Simulation summary

ordered Hg0.5Cd0.5In(001) slab (P4/mmm, #123) by r2SCAN meta-GGA => surface energy γ 0.4 J/m2